Calculated properties

According to r²SCAN, Ti5FeCo6 in #71 has an enthalpy of formation of -0.4 eV atom⁻¹.